crystal & space group & method & result \\
\hline
indium monophosphide & No. 194 & GFN1-xTB (tight binding) & unit-cell volume 82.35 Å³; number of atoms in the cell 4 \\
Cs₂Te₃ & No. 69 & DFT-PBE & unit-cell volume (Z = 8) 2125 Å³; volume per atom 53.13 Å³ \\